Calculated properties

orthorhombic GaAlNAs [P222₁] by HSEsol → calculated electronic band gap 0.0 eV
orthorhombic Pb₂SnS₃ [Pmmn] by r2SCAN → calculated electronic band gap 0.9 eV